Computed values

r2SCAN meta-GGA run on TaMn7Ni8As8 [F-43m] finished: shear modulus = 54 GPa, Young's modulus = 142 GPa